Calculated properties

Within G0W0@HSE06, orthorhombic K2Fe3O4 (potassium iron oxide) [Ibam, no. 72] (start: HSE06) is found to have a G₀W₀(HSE06) fundamental gap of 1.79 eV, a smallest direct QP gap between same-spin bands from one-shot GW on HSE06 of 1.84 eV, a spin splitting of the conduction band edge (HSE06+G0W0) of 0.00 eV and a VBM spin splitting (G0W0, HSE06 starting point) of 0.00 eV.